[r2SCAN + SOC] La2Zr2O5Se2 in I4/mmm, holes: Seebeck coefficient at 600 K (doping 1e+18 per cm³) = 543 μV/K, Seebeck coefficient at 600 K (doping 1e+19 per cm³) = 345 μV/K, Seebeck coefficient at 600 K (doping 1e+20 per cm³) = 158 μV/K, Seebeck coefficient at 600 K (doping 1e+21 per cm³) = 66 μV/K
[r2SCAN] orthorhombic Y₃RuN in Cmcm: bulk modulus = 102 GPa